Q: What does r2SCAN meta-GGA give for the V(Sr) defect in amorphous SrTiO3 (mean over sites) (remark: the same calculation in HSE06 failed its lab check; a learned potential made the glass)?
A: The (0/-) charge transition level above the VBM is 1.01 eV, the (-/2-) charge transition level above the VBM is 0.62 eV and the (0/2-) charge transition level above the VBM is 0.82 eV.

Q: What does r2SCAN meta-GGA give for the Be(Al)-V(N) associate in wurtzite AlN (remark: at or just beyond a band edge in HSE06)?
A: The (-/2-) charge transition level above the VBM is 5.13 eV.

Task: estimate the HSE06 hybrid DFT result for the Mg(i) defect in amorphous ZrO2 (mean over sites) (remark: this method failed its lab check; a learned potential made the glass; the carrier often lies away from the defect).
Answer: (2+/+) charge transition level above the VBM 4.36 eV, (2+/+) charge transition level below the CBM 0.85 eV, (+/0) charge transition level above the VBM 4.57 eV and (+/0) charge transition level below the CBM 0.64 eV

Task: estimate the HSE06 hybrid DFT result for the F(O) defect in ZnSeO3 [Pnma, #62] (site 8d at 0.19 0.08 0.37).
Answer: (+/0) charge transition level above the VBM 2.63 eV, (+/0) charge transition level below the CBM 2.55 eV, (0/-) charge transition level above the VBM 3.36 eV and (0/-) charge transition level below the CBM 1.81 eV